Simulation summary

orthorhombic Ca$_{5}$As$_{4}$ (space group Cmce) by r²SCAN with spin–orbit coupling (remark: The undoped crystal's own electrons and holes change the coefficient by 10 μV/K or more up to 10¹⁹ per cm³ at 600 K and up to 10²⁰ at 900 K, and the second set's often at heavier doping and lower temperature too. Those values, of which some even have their sign reversed, hang on the gap, and on giving electrons and holes the same relaxation time. r2SCAN usually makes a gap too narrow. HSE06 gives these bands a gap of 0.80 eV) -> undoped conductivity σ along lattice vector c divided by scattering time τ at 300 K 0.00091 ×10¹⁸ per Ω m s, undoped conductivity σ along lattice vector c divided by scattering time τ at 600 K 0.23 ×10¹⁸ per Ω m s, undoped conductivity σ along lattice vector c divided by scattering time τ at 900 K 1.7 ×10¹⁸ per Ω m s
Ba2ZnBi2 (space group Ibam) by HSE06 with spin–orbit coupling -> intrinsic σ/τ along the a axis at 300 K 3.5 ×10¹⁸ per Ω m s, intrinsic σ/τ along the a axis at 600 K 5.6 ×10¹⁸ per Ω m s, intrinsic σ/τ along the a axis at 900 K 8.5 ×10¹⁸ per Ω m s, intrinsic electrical conductivity in the b direction divided by the relaxation time at 300 K 6.0 ×10¹⁸ per Ω m s, intrinsic electrical conductivity in the b direction divided by the relaxation time at 600 K 8.6 ×10¹⁸ per Ω m s, intrinsic electrical conductivity in the b direction divided by the relaxation time at 900 K 11 ×10¹⁸ per Ω m s
trigonal SnAs$_{4}$Te$_{7}$ (space group P-3m1) by HSE06 with spin–orbit coupling -> undoped electrical conductivity over relaxation time at 300 K 0.16 ×10¹⁸ per Ω m s, undoped electrical conductivity over relaxation time at 600 K 1.4 ×10¹⁸ per Ω m s, undoped electrical conductivity over relaxation time at 900 K 3.3 ×10¹⁸ per Ω m s
chalcopyrite zinc tin arsenide by r²SCAN with spin–orbit coupling (remark: The undoped crystal's own electrons and holes change the coefficient by 10 μV/K or more up to 10¹⁸ per cm³ at 600 K and up to 10¹⁹ at 900 K, and the second set's often at heavier doping and lower temperature too. Those values, of which some even have their sign reversed, hang on the gap, and on giving electrons and holes the same relaxation time. r2SCAN usually makes a gap too narrow. HSE06 gives these bands a gap of 0.71 eV) -> intrinsic σ/τ along the a axis at 300 K 0.0037 ×10¹⁸ per Ω m s, intrinsic σ/τ along the a axis at 600 K 0.15 ×10¹⁸ per Ω m s, intrinsic σ/τ along the a axis at 900 K 0.63 ×10¹⁸ per Ω m s, undoped conductivity σ along lattice vector c divided by scattering time τ at 300 K 0.0035 ×10¹⁸ per Ω m s, undoped conductivity σ along lattice vector c divided by scattering time τ at 600 K 0.15 ×10¹⁸ per Ω m s, undoped conductivity σ along lattice vector c divided by scattering time τ at 900 K 0.60 ×10¹⁸ per Ω m s